r²SCAN gives Y2MgRh5Si2 (P4/mbm) a main component Vzz of the EFG tensor at Si of -1.32 ×10²¹ V/m² and a ηQ(Si) of 0.72.
HSE predicts that Br4Cl2Tl2W (#12) has a computed Eg^dir of 1.37 eV.